DFT results

Crystal; Symmetry; System; Method; Remark; Result
Tm2ZnS4; Pnma; -; r2SCAN; -; "mean Tm on-site force constant 135 N/m; mean Zn on-site force constant 108 N/m; mean S on-site force constant 122 N/m"
RbOsNbO6; Cm; -; r2SCAN; -; "T_C 118 K; T_MFA 539 K; Weiss constant θ -488 K; spin-wave bandwidth 206 meV"
Al4NiRh2; R-3m, No. 166; -; r2SCAN; -; "cell length a 4.142 angstrom; unit-cell edge length c 20.00 angstrom; density 6.244 g/cc; avg. NN distance r_NN 2.496 angstrom; minimum first-shell coordination distance d_min of Al 2.460 angstrom; longest Al–neighbour distance in the first coordination sphere 3.088 angstrom"
La2Ni2Cu3; C2/m; -; r2SCAN; -; "La 5d orbital occupancy per atom 2.5; occupied La 5d band centre relative to E_F -2.41 eV; La 4f orbital occupancy per atom 0.2; occupied La 4f band centre relative to E_F -1.94 eV; Ni 3d orbital occupancy per atom 8.9; occupied Ni 3d band centre relative to E_F -1.83 eV"
Mg6LaZr; P4/mmm; -; PET-OMat-S (machine-learned potential); -; E_form 0.0 eV per atom
Sb2Te(0001) on top of LaBO3(011); -; -; r2SCAN+rVV10; this method failed a lab check: work of separation; ideal work of separation (W_sep) 0.31 J/m²
Cd2Mg2CsAs3; P4mm, No. 99; -; PBEsol; -; lowest Γ-point phonon frequency excluding acoustic modes (imaginary reported as negative) 40.28 cm^-1
TiTaSi4; P2/c, No. 13; superlattice with a 2 + 2 repeat; PBEsol; -; elastic Debye temperature θ_D 597.0 K
VH2(110) on top of tetragonal GeO2(110); -; -; r2SCAN+rVV10; this method failed a lab check: work of separation; ideal work of separation (W_sep) 1.86 J/m²
Bi4GaIn3; P-43m, No. 215; -; r2SCAN; -; lowest Γ-point phonon frequency excluding acoustic modes (imaginary reported as negative) 23.37 cm^-1
sodium hexafluorostannate (Na2SnF6); P42/mnm, No. 136; -; HSE06; -; "theoretical direct gap E_g^dir 7.67 eV; theoretical band gap including spin-orbit coupling 7.67 eV; theoretical direct band gap with SOC 7.67 eV"
yttrium pentaborate (YB5O9); P21/c, No. 14; -; r2SCAN; -; "elastic stiffness C11 266 GPa; elastic stiffness C12 58.0 GPa; elastic stiffness C13 38.5 GPa; elastic stiffness C22 139 GPa; elastic stiffness C23 48.8 GPa; elastic stiffness C33 173 GPa"